Within a learned potential, harmonic, at constant volume, on a structure that the potential relaxed and DFT didn't, Bi₃Mg₂PbRb₃ [Pmmn, no. 59] is found to have a harmonic phonon heat capacity at 298 K calculated with a machine-learned potential of 219.6 J/(mol K). NaP₂Pt₂Y [P6₃/mmc, no. 194] was studied in a learned potential, harmonic, at constant volume, on a structure that the potential relaxed and DFT didn't, where its harmonic phonon heat capacity at 298 K calculated with a machine-learned potential equals 139.2 J/(mol K). Be₇FNbO₉ [P2, no. 3] was studied in a learned potential, harmonic, at constant volume, on a structure that the potential relaxed and DFT didn't, where its harmonic phonon heat capacity at 298 K calculated with a machine-learned potential equals 250 J/(mol K). Within PET-MAD, harmonic, at constant volume, on a structure that the potential relaxed and DFT didn't, LaO₂Rb [R-3m, no. 166] is found to have a harmonic phonon heat capacity at 298 K calculated with a machine-learned potential of 91.2 J/(mol K). Cl₂IZr₃ [C2/m, no. 12] was studied in PET-MAD, harmonic, at constant volume, on a structure that the potential relaxed and DFT didn't, where its harmonic phonon heat capacity at 298 K calculated with a machine-learned potential equals 141.0 J/(mol K). Within a learned potential, harmonic, at constant volume, on a structure that the potential relaxed and DFT didn't, β-yttrium disilicate (Y2Si2O7) [C2/m, no. 12] (element: Y) is found to have a harmonic phonon heat capacity at 298 K calculated with a machine-learned potential of 185 J/(mol K). As₄SnTa₅ [I4₁, no. 80] (element: Sn) was studied in a learned potential, harmonic, at constant volume, on a structure that the potential relaxed and DFT didn't, where its harmonic phonon heat capacity at 298 K calculated with a machine-learned potential equals 234 J/(mol K). Within a learned potential, harmonic, at constant volume, on a structure that the potential relaxed and DFT didn't, As₆Re₃Sn [Fmm2, no. 42] (element: Sn) is found to have a harmonic phonon heat capacity at 298 K calculated with a machine-learned potential of 231 J/(mol K).